First-principles data

Calculations on Fm-3m Al(111) on P-1 Mg2V2O7(010) with r²SCAN+rVV10 yield a minimum interfacial distance of 1.82 Å and an interface dipole of -0.788 eV.
With r²SCAN+rVV10, we obtain for an AuZn(100)/TlAlF4(001) junction a minimum interfacial distance of 3.03 Å and an interface dipole of 0.781 eV.
With r²SCAN+rVV10, we obtain for a Sm(0001)/CdAs2(100) junction a minimum interfacial distance of 2.76 Å and an interface dipole of -0.62 eV.
Calculations on a SiO2(001) (P41212)/hexagonal CdS(11-20) junction with r²SCAN+rVV10 yield a minimum interfacial distance of 2.15 Å.
Calculations on a FeAl3Si2(001)/BiInO3(110) junction with r²SCAN+rVV10 yield a minimum interfacial distance of 1.76 Å and an interface dipole of 1.41 eV.